Simulation summary

- Chevrel-phase HgMo<sub>6</sub>S<sub>8</sub>: r2SCAN bulk modulus 70 GPa
- Sc<sub>4</sub>P<sub>3</sub>Se (Cmmm): r2SCAN bulk modulus 100 GPa
- Sc4As3Se (Cmmm): r2SCAN+rVV10 bulk modulus 94 GPa
- SmCoIn<sub>5</sub> (P4/mmm): r2SCAN bulk modulus 76 GPa
- MgMn<sub>3</sub>TiO<sub>8</sub> (Cm): r2SCAN+U bulk modulus 131 GPa
- NbIrCuAl (F-43m): PET-OMAD-S (machine-learned potential) bulk modulus 192 GPa
- V<sub>3</sub>Se<sub>2</sub>S<sub>2</sub> (C2/m): r2SCAN bulk modulus 75 GPa
- TiCoPt2 (P4/mmm): r2SCAN bulk modulus 228 GPa